We ran r2SCAN+rVV10 on TlGaO2 (#122) and found that its volume per atom is 16 Å³ per atom.

When Ru-99 Mossbauer data on BaRu2O6 (#55) is calculated with r2SCAN, the isomeric shift of ruthenium referred to Ru metal is 0.02 mm/s, the Ru quadrupole coupling constant is 0.19 mm/s, the principal EFG component V_zz at the Ru site is 2.51 ×10²¹ V/m² and the η of the EFG at Ru is 0.74.

We ran r2SCAN+rVV10 shifted to the HSE06 gap on Tl2CeBr2Cl4 (#12) and found that its calculated blueshift of the absorption onset from the bandgap is 0.25 eV, its E_onset (direct absorption, α = 10/μm) is 3.08 eV, its α_dir(589 nm) is 0.00 per μm and its ideal solar conversion efficiency of a 0.5 micron thick PV cell without phonon-assisted absorption is 7.4 %.

We ran r2SCAN on GdWB4 (#191) and found that its ΔE_f is -0.4 eV per atom.

When GeSb2S4 (#160) is calculated with rev-vdW-DF2, the volume per atom is 23 Å³ per atom.

We ran r2SCAN on Mg2NiCr3S8 (#166) (300 K) and found that its cubic anharmonicity of the forces at classical thermal amplitudes as a percentage of the harmonic term is 17, its 4ph percentage of the scattering rate of heat-carrying modes is 8 and its wave-like tunneling share of κ_L in percent is 6.

When AuGe2S2 (#12) is calculated with r2SCAN+SOC (remark: The undoped crystal's own electrons and holes change the coefficient by 10 μV/K or more up to 10²¹ per cm³ at 300 K, up to 10²¹ at 600 K and up to 10²¹ at 900 K, and the second set's often at heavier doping and lower temperature too. Those values hang on the overlap, and on giving electrons and holes the same relaxation time. r2SCAN can close a real gap. HSE06 gives these bands no gap), the undoped Seebeck coefficient along the third-best conducting direction at 300 K is 48 uV/K, the undoped Seebeck coefficient along the third-best conducting direction at 600 K is 69 uV/K and the undoped Seebeck coefficient along the third-best conducting direction at 900 K is 74 uV/K.

When BaZrNb2O8 (P-3m1) is calculated with r2SCAN, the stiffness matrix element C11 is 115 GPa, the stiffness matrix element C12 is 69.8 GPa, the stiffness matrix element C13 is 34.4 GPa, the stiffness matrix element C33 is 93.4 GPa, the stiffness matrix element C44 is 19.1 GPa and the stiffness matrix element C14 is 4.4 GPa.

When Y3MgIr8 (R3m) is calculated with r2SCAN, the CIELAB lightness is 86, the a* coordinate in CIELAB color space is 0.00, the b* is 1 and the chroma (C*_ab) is 1.

We ran r2SCAN+rVV10 on Sr2GeSe2S2 (Ama2) and found that its bulk modulus B is 40 GPa.

We ran r2SCAN on Rb2WO4 (C2/m) and found that its shear elastic modulus is 10.2 GPa, its modulus of elasticity is 27.4 GPa, its transverse contraction ratio is 0.34, its density ρ is 4.86 g/cm^3, its hydrostatic bulk modulus is 28.4 GPa and its universal anisotropy index A^U is 1.7.

When CrW2 (#12) (same cell size and shape as VW2) is calculated with PBEsol, the lowest optical-branch frequency at the BZ center (negative for an imaginary mode) is 116.4 1/cm.

When PdPt2Te4 (#12) is calculated with r2SCAN, the bare intraband plasma frequency ħω_p is 3.35 eV, the lowest bare plasma energy over all polarisations is 3.16 eV, the lowest plasmon frequency is 18.53 eV, the localised surface plasmon Q factor (−ε_1/ε_2) for 633 nm light is 0.57, the solar absorptance at zero transmittance is 38 % and the VLT (10 nm film) is 29 %.

When Bi substituting for Pb (next to 6 Te) in Pb2SnSTe2 (P3m1) (1 in 8) is calculated with HSE06, the calculated largest E_g near the Fermi energy is 0.654 eV and the calculated energy separation between the highest filled and lowest empty states is 0.000 eV.

We ran r2SCAN with HSE06 band edges on Sb_Se in BaB2Se6 (#64) (Wyckoff position 16g (0.21, 0.19, 0.59), chemical potential limit giving the lowest defect formation energy) and found that its formation energy at the VBM for charge state +1 is 1.28 eV, its formation energy at the VBM for charge state 0 is 2.14 eV and its formation energy at the VBM for charge state -1 is 3.45 eV.

We ran r2SCAN on HoRh2Ge2 (#139) (remark: 4f moments left out) and found that its magnetization M is 0.0 μB/atom.